the tetragonal SrHBr (001)/rhombohedral InSe (0001) heterojunction was studied in r²SCAN+rVV10 with HSE06 band edges, where its valence band discontinuity ΔEv (positive if higher in SrHBr) equals -1.46 eV and its conduction band discontinuity ΔEc (positive if higher in SrHBr) equals 2.19 eV. the cubic BaS (100)/trigonal CaMg2Sb2 (10-11) heterojunction, fit 2 was studied in r²SCAN+rVV10 with HSE06 band edges, where its valence band discontinuity ΔEv (positive if higher in BaS) equals -2.10 eV and its conduction band discontinuity ΔEc (positive if higher in BaS) equals -0.207 eV. the hexagonal WS2 (0001)/trigonal La2O2S (0001) heterojunction was studied in r²SCAN+rVV10 with HSE06 band edges, where its valence band discontinuity ΔEv (positive if higher in WS2) equals 0.52 eV and its conduction band discontinuity ΔEc (positive if higher in WS2) equals -2.06 eV. the orthorhombic Ag2BaSnS4 (001)/cubic Cs2TeCl6 (110) heterojunction was studied in r²SCAN+rVV10 with HSE06 band edges, where its valence band discontinuity ΔEv (positive if higher in Ag2BaSnS4) equals 2.71 eV and its conduction band discontinuity ΔEc (positive if higher in Ag2BaSnS4) equals 0.84 eV. the monoclinic GdTaO4 (001)/triclinic HfZrO4 (001) [baddeleyite (001)] heterojunction was studied in r²SCAN+rVV10 with HSE06 band edges (remark: 4f levels left out), where its valence band discontinuity ΔEv (positive if higher in GdTaO4) equals -0.25 eV and its conduction band discontinuity ΔEc (positive if higher in GdTaO4) equals -0.02 eV. Within r²SCAN+rVV10 with HSE06 band edges, Pnnm CaBr2(010) on F-43m CdTe(100) is found to have a valence band discontinuity ΔEv (positive if higher in CaBr2) of -2.26 eV and a conduction band discontinuity ΔEc (positive if higher in CaBr2) of 2.34 eV. Within r²SCAN+rVV10 with HSE06 band edges, the hexagonal InN (10-10)/cubic NaBr (100) heterojunction, fit 3 is found to have a valence band discontinuity ΔEv (positive if higher in InN) of 1.49 eV and a conduction band discontinuity ΔEc (positive if higher in InN) of -3.16 eV. Within r²SCAN+rVV10, the cubic CdSe (110)/tetragonal CuInTe2 (110) heterojunction is found to have a valence band discontinuity ΔEv (positive if higher in CdSe) of -1.21 eV. Within r²SCAN+rVV10 with HSE06 band edges, F-43m ZnTe(110) on R-3m KLuS2(10-14) is found to have a valence band discontinuity ΔEv (positive if higher in ZnTe) of 1.11 eV and a conduction band discontinuity ΔEc (positive if higher in ZnTe) of -0.14 eV. the cubic SrSe (100)/tetragonal LaOF (100) heterojunction, fit 2 was studied in r²SCAN+rVV10 with HSE06 band edges, where its valence band discontinuity ΔEv (positive if higher in SrSe) equals 1.99 eV and its conduction band discontinuity ΔEc (positive if higher in SrSe) equals -1.46 eV. Within r²SCAN+rVV10 with HSE06 band edges, the rhombohedral Ba2NF (0001)/cubic CaF2 (111) heterojunction is found to have a valence band discontinuity ΔEv (positive if higher in Ba2NF) of 6.86 eV and a conduction band discontinuity ΔEc (positive if higher in Ba2NF) of -0.80 eV. Within r²SCAN+rVV10 with HSE06 band edges, the rhombohedral NaYS2 (10-14)/tetragonal BaHfN2 (001) heterojunction is found to have a valence band discontinuity ΔEv (positive if higher in NaYS2) of -0.412 eV and a conduction band discontinuity ΔEc (positive if higher in NaYS2) of 0.627 eV. Within r²SCAN+rVV10 with HSE06 band edges, the cubic Rb3AuO (100)/tetragonal ZnGa2Se4 (100) heterojunction is found to have a valence band discontinuity ΔEv (positive if higher in Rb3AuO) of 1.08 eV and a conduction band discontinuity ΔEc (positive if higher in Rb3AuO) of -0.38 eV. Fm-3m NaI(110) on C2/m Ga2O3(100) was studied in r²SCAN+rVV10 with HSE06 band edges, where its valence band discontinuity ΔEv (positive if higher in NaI) equals 2.07 eV and its conduction band discontinuity ΔEc (positive if higher in NaI) equals 2.37 eV. Within r²SCAN+rVV10 with HSE06 band edges, F-43m ZnTe(110) on Fm-3m MgS(100) is found to have a valence band discontinuity ΔEv (positive if higher in ZnTe) of 0.50 eV and a conduction band discontinuity ΔEc (positive if higher in ZnTe) of -1.30 eV. Fm-3m BaTe(100) on P21/m Zn3Mo2O9(10-2) was studied in r²SCAN+rVV10 with HSE06 band edges, where its valence band discontinuity ΔEv (positive if higher in BaTe) equals 2.42 eV and its conduction band discontinuity ΔEc (positive if higher in BaTe) equals 0.06 eV. the cubic RuS2 (100)/tetragonal Si3Ge (110) [diamond structure (100)] heterojunction was studied in r²SCAN+rVV10 with HSE06 band edges, where its valence band discontinuity ΔEv (positive if higher in RuS2) equals -0.89 eV and its conduction band discontinuity ΔEc (positive if higher in RuS2) equals 0.03 eV. Fm-3m RbBr(100) on P-421m BaS3(001) was studied in r²SCAN+rVV10 with HSE06 band edges, where its valence band discontinuity ΔEv (positive if higher in RbBr) equals -0.197 eV and its conduction band discontinuity ΔEc (positive if higher in RbBr) equals 2.71 eV. Within r²SCAN+rVV10, the tetragonal CdSnP2 (100)/tetragonal MgGeAs2 (001) heterojunction, fit 3 (remark: not checked against measurements) is found to have a valence band discontinuity ΔEv (positive if higher in CdSnP2) of -0.11 eV and a conduction band discontinuity ΔEc (positive if higher in CdSnP2) of -0.49 eV. the orthorhombic Sc2S3 (001)/cubic Y2O3 (110) heterojunction was studied in r²SCAN+rVV10 with HSE06 band edges, where its valence band discontinuity ΔEv (positive if higher in Sc2S3) equals 1.69 eV and its conduction band discontinuity ΔEc (positive if higher in Sc2S3) equals -2.06 eV. the orthorhombic Ba2ZnAs2 (010)/cubic HoAuSn (100) heterojunction was studied in r²SCAN+rVV10 with HSE06 band edges (remark: 4f levels left out), where its valence band discontinuity ΔEv (positive if higher in Ba2ZnAs2) equals -0.99 eV and its conduction band discontinuity ΔEc (positive if higher in Ba2ZnAs2) equals 0.09 eV. the cubic Na2Se (110)/cubic Si (110) heterojunction was studied in r²SCAN+rVV10 with HSE06 band edges, where its valence band discontinuity ΔEv (positive if higher in Na2Se) equals -2.04 eV and its conduction band discontinuity ΔEc (positive if higher in Na2Se) equals -0.207 eV. Within r²SCAN+rVV10 with HSE06 band edges, the tetragonal ZrO2 (001)/cubic MgO (100) heterojunction is found to have a valence band discontinuity ΔEv (positive if higher in ZrO2) of -1.14 eV and a conduction band discontinuity ΔEc (positive if higher in ZrO2) of -2.14 eV. Within r²SCAN+rVV10 with HSE06 band edges, the monoclinic Bi2Se3O10 (100)/orthorhombic ZrO2 (110) heterojunction is found to have a valence band discontinuity ΔEv (positive if higher in Bi2Se3O10) of -1.16 eV and a conduction band discontinuity ΔEc (positive if higher in Bi2Se3O10) of -1.97 eV.